Task: estimate the r2SCAN+rVV10 result for K₃Nd₂YSe₆ in C2/m, monoclinic.
Answer: effective mass of holes in the b direction 0.54 m_e, effective hole mass parallel to a 0.54 m_e and hole effective mass perpendicular to the ab plane 2.8 m_e

Q: What does PBEsol give for YGa3Al2 in P-3m1?
A: The cell volume per atom is 18 Å^3/atom.

Task: estimate the r2SCAN+rVV10 result for the 121Sb Mössbauer spectrum of Ba₃AcSb₃ in Cc, monoclinic.
Answer: site-averaged isomer shift δIS (rel. to InSb) 1.18 mm/s

Q: What does r²SCAN give for a (001)-oriented Cu₂AuSn surface in Pmmn, orthorhombic?
A: The surface energy is 0.7 J m⁻².